First-principles data

* YSc3Ge2C (space group I4mm): r2SCAN magnetic moment per formula unit 0.00 μB
* Mg$_8$Fe$_2$O$_{11}$ (space group P-1, triclinic): r2SCAN magnetic moment per formula unit 0.00 μB
* Ba2LaRuO6 (space group R-3): vdW-DF-cx (remark: other calculations of this phase find no net moment) magnetic moment per formula unit 3.0 μB
* MgZn$_4$Fe$_2$O$_8$ (space group R3m, rhombohedral): r²SCAN+U magnetic moment per formula unit 0.00 μB
* monosilane (SiH$_4$) (space group P2$_1$/c, monoclinic): r²SCAN+D4 magnetic moment per formula unit 0.00 μB
* thorium nitride chloride (ThNCl) (space group P4/nmm, tetragonal): r2SCAN magnetic moment per formula unit 0.00 μB
* α-hafnium tungstate: r²SCANh magnetic moment per formula unit 0.00 μB
* Sc$_3$S$_4$ (space group R-3m, rhombohedral): r2SCAN magnetic moment per formula unit 0.00 μB
* diarsenic pentoxide (As$_2$O$_5$) (space group Pnma, orthorhombic): r²SCAN+rVV10 magnetic moment per formula unit 0.00 μB
* fct PtFe: PBE magnetic moment per formula unit 3.42 μB
* GdZn$_5$ (space group P6/mmm, hexagonal): PBEsol (remark: another spin order may be lower) magnetic moment per formula unit 7.07 μB
* PbAuO$_2$ (space group P-1, triclinic): r2SCAN magnetic moment per formula unit 0.00 μB
* NaNbO3 (space group Pmc21): r2SCAN magnetic moment per formula unit 0.00 μB
* corundum-type V2O3 (space group R-3c): OFR2 (remark: other calculations of this phase find no net moment) magnetic moment per formula unit 4.0 μB
* Sc$_3$As$_2$S (space group P-3m1, trigonal): r2SCAN magnetic moment per formula unit 0.00 μB
* Cd$_2$SeS (space group P3m1, trigonal): r²SCAN+rVV10 magnetic moment per formula unit 0.00 μB
* Os$_2$VAl (space group Pm-3m, cubic): r2SCAN magnetic moment per formula unit 0.00 μB
* Cs$_2$KTiF$_6$ (space group Fm-3m, cubic): r2SCAN magnetic moment per formula unit 1.0 μB
* digallium pentatelluride (Ga$_2$Te$_5$) (space group C2/m, monoclinic): r²SCAN+rVV10 magnetic moment per formula unit 0.00 μB
* Ti$_3$N$_2$H$_2$ (space group R-3m, rhombohedral): r2SCAN magnetic moment per formula unit 0.00 μB
* Ti3ZnC (space group Pm-3m): PBEsol magnetic moment per formula unit 0.00 μB
* VSn$_2$TaTe$_8$ (space group P2/m, monoclinic): rev-vdW-DF2 (remark: another spin order may be lower) magnetic moment per formula unit 0.79 μB
* Ac$_2$NiReO$_6$ (space group P2$_1$/c, monoclinic): r²SCAN+U magnetic moment per formula unit 0.00 μB
* Bi16Mg7InO48 (space group Fmmm): r²SCANh magnetic moment per formula unit 0.00 μB
* AgCo3 (space group Pm-3m): PBE (remark: another spin order may be lower) magnetic moment per formula unit 5.23 μB
* HfMnCo$_2$ (space group Fm-3m, cubic): r2SCAN magnetic moment per formula unit 5.13 μB
* cobalt dichloride (CoCl$_2$) (space group C2/m, monoclinic): optB86b-vdW magnetic moment per formula unit 0.00 μB
* MnFe$_2$Co (space group I4/mmm, tetragonal): r2SCAN (remark: doubtful: it relaxed to a cell whose proportions differ from the given one's by over 8%) magnetic moment per formula unit 10.79 μB
* Ti$_3$CrMo$_2$N$_6$ (space group P-6, hexagonal): r2SCAN (remark: another spin order may be lower) magnetic moment per formula unit 0.91 μB
* Ag3RhCl2F6 (space group C2/m): r2SCAN magnetic moment per formula unit 1.62 μB
* Fe$_2$Pt$_2$Ni$_5$ (space group C2/m, monoclinic): MS-B86bl magnetic moment per formula unit 10.20 μB
* Mn$_2$Al$_2$O$_5$(OH)$_3$ (space group Pm, monoclinic): r²SCAN+rVV10 magnetic moment per formula unit 0.00 μB